Computed values

Compound; Symmetry; System; Functional; Spectral weight on magnetic ions normalised to the total at the poorer edge of the DMFT energy gap, assigned 0 if there is no gap or a broad band sets it [%]
Nb8Fe7CoSb8; F-43m, No. 216; double counting: fixed, bands: pbesol, kelvin: 600; PBEsol+DMFT at 600 K with a fixed double counting; 0.00